First-principles data

KPdZrF7 (space group Pnna), at 300 K | r²SCAN | κph ∥ a: 0.94 W m⁻¹ K⁻¹ | κL along b: 1.1 W m⁻¹ K⁻¹ | lattice thermal conductivity along the c axis: 0.85 W m⁻¹ K⁻¹
BeCdSi2P4 (space group I-4), mobile holes (h⁺) | HSE06 with spin–orbit coupling | Seebeck coefficient at 900 K and a carrier concentration of 1e+18 cm⁻³: 725 μV K⁻¹ | Seebeck coefficient at 900 K and a carrier concentration of 1e+19 cm⁻³: 527 μV K⁻¹ | Seebeck coefficient at 900 K and a carrier concentration of 1e+20 cm⁻³: 334 μV K⁻¹ | Seebeck coefficient at 900 K and a carrier concentration of 1e+21 cm⁻³: 168 μV K⁻¹
ordered In1.5Al0.5O3 (space group Ia-3) | r²SCAN | ΔEf: -2.15 eV per atom
ordered Ba0.25Sr0.5Ca0.25O (space group Cmmm), -1.6% biaxial strain in the (001) plane | MS2 | volume: 16.9 Å³ per atom